First-principles data

NiY2 [No. 36] was studied in DFT-r2SCAN, where its Bader partial charge averaged over Y sites equals 1.13 e and its Bader partial charge averaged over Ni sites equals -2.26 e.
AgCaSrGe [No. 216] was studied in DFT-r2SCAN, where its Bader partial charge averaged over Sr sites equals 1.31 e, its Bader partial charge averaged over Ca sites equals 1.36 e, its Bader partial charge averaged over Ag sites equals -0.93 e and its Bader partial charge averaged over Ge sites equals -1.73 e.